{"compound": "ordered Hg0.5Cd0.5S", "space_group": "Pna2_1", "method": "HSE06+SOC", "undoped Seebeck coefficient at 900 K in the density-of-states scattering model [uV/K]": -719}